HSE06 hybrid DFT gives NaAg3Ti2O6 (space group C2/m) a calculated bandgap of 2.66 eV.
r2SCAN+rVV10 gives NpIn2RbCl6 (space group R3) a V/N of 32.4 A^3/atom.
r2SCAN meta-GGA predicts that Pd13Mg4La6 (space group Im-3m) has a density of electronic states at ε_F of 0.32 per eV per atom.
HSE12s gives Cu2Fe3Ni3 (space group Cmmm) (remark: doubtful: the cell isn't fully relaxed) a net spin moment of 1.63 Bohr magnetons per atom.
r2SCAN+rVV10 gives Ru(0001) on SnO2(101) (rutile structure) a separation between the metal and substrate slabs of 1.78 angstrom.
HSE06 hybrid DFT gives ScAlO3 (scandium aluminate) (space group Pmn21) a ΔE_f of -3.19 eV atom⁻¹.
r2SCAN meta-GGA predicts that InNb4Hf (space group Cmmm) has a hyperbolic window width of 0.00 eV and a mean imaginary part of the interband dielectric function from 800 to 2500 nm of 56.
HSE06 hybrid DFT predicts that a (10-10) film of MgSc3In2 (about 9 Å thick ({211} on the underlying cubic axes), with Ga for the outermost In) has a density of states within about 0.2 eV of the Fermi energy of 0.682 states/eV per atom.